Simulation summary

Compound, Symmetry, Method, Remark, Formation energy [eV per atom], observed
Ag₂AlLa₂Si, P3m1, PET-OMat-S (machine-learned potential), -, -0.4, -
At₂Ca₂Te, P3̄m1, r2SCAN+rVV10, -, -1.7, -
Mg2Pt2Ga, C2/c, DFT (r2SCAN), -, -0.8, -
RhSbS3, P21/m, PET-MAD-S 1.6+D3(BJ) (machine-learned potential), -, -0.5, -
C₅Ti₄W, P6̄m2, DFT (r2SCAN), -, -0.3, -
EuMnSe₃Sr, Cmcm, r2SCAN+rVV10, -, -1.8, -
CoNi₃Sc₄, Pmm2, MACE-MPA-0 (machine-learned potential), -, -0.4, -
GaLiO₂, Pna2₁, r2SCAN+U, -, -2.3, -
Ag₂PdSc, F4̄3m, DFT (r2SCAN), -, -0.4, -
Bi₂RhSr, Immm, r2SCAN+rVV10, -, -0.6, -
As₂MnSe₂, P3̄m1, DFT (LDA), doubtful: it includes the strain energy of another functional's geometry, 0.0, -
CuMg₄Se₅, Immm, revTPSS, doubtful: it includes the strain energy of another functional's geometry, -1.0, -
As₃BIn₃Sb, Pmm2, DFT (r2SCAN), -, -0.1, -
Ir₃Si₂Sr, P6/mmm, DFT (r2SCAN), -, -0.8, -
WC-type CTa, -, DFT (r2SCAN), -, -0.3, "CTa (rock-salt, Fm-3m): formation enthalpy = -144.8 kJ/mol (298 K)"
BiO₆PtSr, P312, DFT (r2SCAN), -, -1.3, -
AlCaN₃Ti, P2₁, hybrid DFT (HSE06), -, -1.5, -
BiGa₂O₈Sb, Cmmm, DFT (LDA), -, -1.5, -
MgZnZr₂, P4mm, DFT (r2SCAN), -, -0.1, -
PtW₈, I4/mmm, DFT (r2SCAN), -, 0.1, -
Ca3ZnO4, Cmmm, DFT (r2SCAN), -, -2.7, -
CdEuGeSe₄, Ama2, optB86b-vdW, -, -0.9, -
HfNi5Ge, P4/mmm, DFT (r2SCAN), -, -0.3, -
S₄SeZn₅, P3m1, DFT (r2SCAN), -, -0.9, -